Simulation summary

With EAM (force field), we obtain for Fe₂NiPt [Pmmm, No. 47] a unit cell volume of 47.30 Å³, a number of atoms in the cell of 4 and a volume per atom of 11.83 Å³.